First-principles data

| Crystal | Symmetry | Case | Method | Volume [Å³ per atom] |
|---|---|---|---|---|
| Ti5Tl | Cmmm | - | DFT-r2SCAN | 18 |
| Cd9Li | Pmmm | - | DFT-r2SCAN | 21 |
| Cu5Au4 | I4/mmm | - | DFT-r2SCAN | 14 |
| CaZr<sub>2</sub>Ir<sub>2</sub> | Fmmm, no. 69 | - | DFT-PBEsol | 22 |
| AuGeAs<sub>2</sub> | C2/m, no. 12 | - | r²SCAN+SOC | 20 |
| ZnFeF<sub>5</sub> | P-1, no. 2 | - | r²SCAN+U | 13 |
| Ta2CN | I41/amd | - | DFT-r2SCAN | 11 |
| Sr<sub>2</sub>Pd<sub>3</sub>CuBi<sub>4</sub> | P-4m2, no. 115 | - | SevenNet-0 (machine-learned potential) | 26 |
| Li2AgTcCl8 | C2/m | - | DFT-r2SCAN | 24 |
| Hf<sub>0.5</sub>Ti<sub>0.5</sub>Si<sub>2</sub> | Cmcm, no. 63 | substitutionally disordered alloy | DFT-r2SCAN | 15 |
| Nb<sub>2</sub>W | P-3m1, no. 164 | - | HISS | 17 |
| TaCu3Po4 | P-43m | - | r²SCANh | 28 |